Within r²SCAN+rVV10, tetragonal In2CdRbBr5 (I4/mcm, no. 140) is found to have a cell volume (36 atoms) of 1142 Å³.

Within DFT-PBEsol, tetragonal Mo2RuNb (P4/mmm, no. 123) is found to have a volume of the unit cell of 61.38 Å³ and a number of formula units Z of 1.

Within DFT-PBEsol, orthorhombic Co6Rh3Pd (Amm2, no. 38) is found to have a unit-cell volume (20 atoms) of 237.6 Å³.

Within r²SCAN+U, Ni16VSi7O32 (P-43m) is found to have a volume of the conventional unit cell of 528.6 Å³ and a number of formula units Z of 1.

cubic GaPd2Mn (Fm-3m, no. 225) was studied in DFT-HSE06, where its cell volume equals 239.0 Å³, its number of atoms in the cell equals 16 and its volume per atom equals 14.94 Å³.

orthorhombic chromium orthoniobate (Cmmm, no. 65) was studied in r²SCAN+U, where its volume of the unit cell equals 130.2 Å³ and its number of formula units Z equals 2.

Within r²SCAN+rVV10, trigonal Bi2KCs2Br9 (P-3m1, no. 164) is found to have a volume of the unit cell (Z = 1) of 522.9 Å³ and a volume per atom of 37.35 Å³.

tetragonal Ga2ZnSr4 (I4/mmm, no. 139) was studied in DFT-r2SCAN, where its volume of the unit cell equals 467.9 Å³, its number of atoms in the cell equals 14 and its volume per atom equals 33.42 Å³.

cubic InScCs2F6 (Fm-3m, no. 225) was studied in DFT-r2SCAN, where its cell volume V (40 atoms) equals 808.8 Å³.

tetragonal HgAg2GeS4 (I-42m, no. 121) was studied in DFT-r2SCAN, where its unit cell volume (16 atoms) equals 370.4 Å³.

Within DFT-PBEsol, orthorhombic AgCuBa2Ge6 (Amm2, no. 38) is found to have a unit-cell volume (20 atoms) of 427.2 Å³.

monoclinic InAgCa2S4 (Cm, no. 8) was studied in DFT-r2SCAN, where its cell volume V (16 atoms) equals 428.6 Å³.

orthorhombic GaCsOF2 (Pbcm, no. 57) was studied in DFT-HSE06, where its conventional cell volume equals 410.6 Å³ and its number of atoms in the cell equals 20.

Within DFT-PBEsol, M'-yttrium orthotantalate is found to have a volume of the unit cell of 145.3 Å³ and a number of atoms in the cell of 12.

Within DFT-PBEsol, monoclinic GaCo3Fe2 (C2/m, no. 12) is found to have a conventional cell volume (Z = 2) of 133.7 Å³.

Hf2Au (I4/mmm) was studied in DFT-PBE, where its volume of the conventional unit cell equals 123.9 Å³, its number of formula units Z equals 2 and its volume per atom equals 20.65 Å³.

Within RPBE, hexagonal Hf2P (P-62m, no. 189) is found to have a cell volume V (9 atoms) of 165.6 Å³.

ZnCN2 (P63/mmc) was studied in DFT-r2SCAN, where its unit cell volume equals 84.82 Å³, its number of formula units Z equals 2 and its volume per atom equals 10.60 Å³.

Within LDA+SOC, AcH2 (Fm-3m) is found to have a conventional cell volume of 194.6 Å³ and a number of atoms in the cell of 12.

orthorhombic Al4PAs3 (Pmm2, no. 25) was studied in DFT-PBEsol, where its cell volume equals 178.2 Å³ and its number of atoms in the cell equals 8.

Within r²SCAN+SOC, orthorhombic ScLuB4 (Pmmm, no. 47) is found to have a cell volume V of 63.44 Å³ and a number of formula units Z of 1.

Within WC, tetragonal GaAu3Sr (I4mm, no. 107) is found to have a unit cell volume of 214.3 Å³, a number of formula units Z of 2 and a volume per atom of 21.43 Å³.

TiPdPtGa (F-43m) was studied in DFT-PBEsol, where its cell volume V equals 237.3 Å³ and its number of formula units Z equals 4.

Within DFT-PBEsol, monoclinic HgZnSr2O4 (P2/m, no. 10) is found to have a volume of the unit cell of 155.0 Å³ and a number of formula units Z of 1.

cubic TiCu3TlSe4 (P-43m, no. 215) was studied in r²SCAN+rVV10, where its cell volume equals 218.3 Å³ and its number of formula units Z equals 1.

Within r²SCAN+D4, MoSi2-type CuHf2 (I4/mmm, no. 139) is found to have a volume of the conventional unit cell of 110.6 Å³ and a number of atoms in the cell of 6.

Within WC, HfV3N4 (Pm-3m) is found to have a unit cell volume (Z = 1) of 75.47 Å³.

Within MACE-MPA-0 (machine-learned potential), rhombohedral TiSc2CaO6 (R3, no. 146) is found to have a unit-cell volume (hexagonal axes) of 364.8 Å³, a number of atoms in the cell of 30 and a volume per atom of 12.16 Å³.

Within DFT-r2SCAN, tetragonal Pd2LaSi2 (P4/nmm, no. 129) is found to have a unit-cell volume (Z = 2) of 183.6 Å³.

Within DFT-PBEsol, tetragonal Cu2PtSc2 (I4/mmm, no. 139) is found to have a unit cell volume of 156.7 Å³ and a number of formula units Z of 2.

Within r²SCAN+rVV10, PbHgNpBr6 (P-31c) is found to have a conventional cell volume of 702.5 Å³, a number of atoms in the cell of 18 and a volume per atom of 39.03 Å³.

Within DFT-r2SCAN, hexagonal Cu2Y (P6/mmm, no. 191) is found to have a conventional cell volume of 54.57 Å³ and a number of formula units Z of 1.